According to vdW-DF-cx, MgAs2Te2Se2 [R-3m] has a cell volume (hexagonal axes) of 523.3 Å³ and a number of formula units Z of 3.

According to r²SCAN, Ba4SeS2Te [No. 47] has a unit cell volume of 295.3 Å³ and a number of atoms in the cell of 8.

According to GGA-PBEsol, cubic perovskite barium metaplumbate has a cell volume (Z = 1) of 78.38 Å³.

At the r²SCAN+rVV10 level, GaIrFe [No. 44] shows a unit cell volume of 80.88 Å³ and a number of atoms in the cell of 6.

At the r²SCAN level, Sr2C12HF [No. 187] shows a cell volume of 171.7 Å³, a number of formula units Z of 1 and a volume per atom of 10.73 Å³.

At the rVV10 level, Sn2HfS5Se [No. 156] shows a cell volume of 214.1 Å³, a number of atoms in the cell of 9 and a volume per atom of 23.79 Å³.

At the r²SCAN+rVV10 level, RuBe6Hg32SbSe40 [No. 3] shows a unit-cell volume of 2130 Å³ and a number of atoms in the cell of 80.

At the LDA level, Sn2CGe [No. 115] shows a unit cell volume of 82.57 Å³ and a number of formula units Z of 1.

At the SOGGA level, cubic antiperovskite Ca3GeO shows a volume of the conventional unit cell (5 atoms) of 101.9 Å³.

At the GGA-PBEsol level, ZnPtIrTa [No. 119] shows a volume of the conventional unit cell (8 atoms) of 118.2 Å³.

At the GGA-PBEsol level, Ru4CoNiAl6 [Cmmm] shows a unit-cell volume of 304.4 Å³ and a number of formula units Z of 2.

At the r²SCAN level, Ga3Ni12V [No. 123] shows a cell volume (Z = 1) of 176.0 Å³.

According to r²SCAN, HgMg2 [No. 62] has a cell volume (Z = 4) of 250.8 Å³.

According to r²SCAN+U, double perovskite Ba2NiMoO6 [Fm-3m] has a volume of the unit cell (40 atoms) of 525.2 Å³.

At the r²SCAN level, TaPdAl [P-62c] shows a cell volume V of 287.3 Å³ and a number of atoms in the cell of 18.

According to GGA-PBE, Ru2ScB3 [No. 63] has a unit cell volume of 255.1 Å³ and a number of atoms in the cell of 24.

According to TPSS, vacancy-ordered double perovskite rubidium hexachloroplatinate has a volume of the conventional unit cell (Z = 4) of 1098 Å³ and a volume per atom of 30.49 Å³.

According to r²SCAN, Ba2HfO4 [I4/mmm] has a cell volume (Z = 2) of 233.9 Å³.

According to r²SCAN+rVV10, CuNa2CsO2 [No. 139] has a cell volume (Z = 2) of 207.4 Å³ and a volume per atom of 17.28 Å³.

At the GGA-PBE level, Y2CaBaO5 [No. 63] shows a unit cell volume (Z = 4) of 567.0 Å³ and a volume per atom of 15.75 Å³.

According to WC, Sc2InN [R-3m] has a unit-cell volume (hexagonal axes, 12 atoms) of 201.9 Å³.

At the r²SCAN level, InSrNaF6 [No. 149] shows a unit cell volume (9 atoms) of 143.1 Å³.

According to r²SCAN, o-MAX AlMo2TiC2 has a unit-cell volume (12 atoms) of 144.8 Å³.

According to MACE-MPA-0 (machine-learned potential), ZnOsCs2C6N6 [No. 225] has a unit-cell volume (Z = 4) of 1256 Å³.